K2Ca2SbP [P4mm] by r2SCAN+rVV10 => formation energy relative to the convex hull 31 meV/atom, E_coh 3.06 eV/atom, D_calc 2.49 g cm⁻³, ΔH_f (incl. SOC) -0.954 eV/atom
Ag4CaSrGe2S8 [P222, #16] by MS2 => calculated energy gap 0.55 eV
Mo2TeS3 [P3m1, #156] by r2SCAN => E_g (r2SCAN, no SOC) 0.27 eV
BiKTe [P-3m1, #164] by optB86b-vdW => mean atomic volume 44.3 Å³ per atom
VLi5O4F [Cc, #9] by r2SCAN+U shifted to the HSE06 gap => refractive index in the long-wavelength limit 1.72, electronic contribution to the dielectric constant 2.94, n at 589 nm 1.75, Δn (long-wavelength limit) 0.111, birefringence Δn at 589 nm 0.119, Abbe number (ν_d) 31
Ir2CaSrN2 [P-4m2, #115] by r2SCAN => density of states at the Fermi energy 0.26 per eV per atom
CuBi2TlS4 [Cmcm, #63] by r2SCAN+rVV10 => average Bader charge of Tl 0.66 e, average Bader charge of Bi 1.37 e, average Bader charge of Cu 0.49 e, average Bader charge of S -0.97 e
Cu2EuKF8 [I422, #97] by r2SCAN => Cu–F nearest-neighbor distance 1.88 Å, Eu–F nearest-neighbor distance 2.34 Å, K–F nearest-neighbor distance 2.62 Å
Fe2P-type Pt2Ge [P-62m], electrons by HSE06 + SOC => Seebeck coefficient (1e+18 cm⁻³ doping, 300 K) 2 μV/K, Seebeck coefficient (1e+19 cm⁻³ doping, 300 K) 2 μV/K, Seebeck coefficient (1e+20 cm⁻³ doping, 300 K) 2 μV/K, Seebeck coefficient (1e+21 cm⁻³ doping, 300 K) 3 μV/K
Sr3P6O6N8 [P-3] by r2SCAN => mean onsite force constant of the strontium atoms 78 N/m, mean onsite force constant of the phosphorus atoms 862 N/m, mean onsite force constant of the oxygen atoms 322 N/m, mean onsite force constant of the nitrogen atoms 477 N/m
TiYSi [P4/nmm, #129], (001) face by r2SCAN => work function 2.79 eV
KHg2F6 [C2/m] by r2SCAN+rVV10 => spectral reflectance R(λ) at 450 nm 7 %, spectral reflectance R(λ) at 550 nm 13 %, spectral reflectance R(λ) at 633 nm 21 %, spectral reflectance R(λ) at 650 nm 24 %
IrWP [Pnma, #62] by r2SCAN => modulus of elasticity in shear 131 GPa, Young's modulus 339 GPa, Poisson's ratio (μ) 0.30, D_calc 16.2 g cm⁻³, bulk modulus 275 GPa, universal anisotropy index A^U 0.34
SrFeTiP3O12 [R3c, #161] by r2SCAN+U shifted to the HSE06 gap => refractive index in the long-wavelength limit 1.77, electronic contribution to the dielectric constant 3.13, n at 589 nm 1.81, Δn (long-wavelength limit) 0.029, birefringence Δn at 589 nm 0.028, Abbe number (ν_d) 24
BiLi4Cs2Sb [Pmm2, #25] by PBEsol+D3(BJ)+SOC => E_form -0.57 eV/atom
PdLaP [P63/mmc, #194] by r2SCAN => E_form -1.44 eV/atom